2H-WS2, under uniaxial strain of +1% in the [11-20] direction
functional: PET-OMAD-S+D3(BJ) (machine-learned potential)
energy relative to the unstrained cell: 1.232 meV/atom
uniaxial stress, positive in tension: 2.371 GPa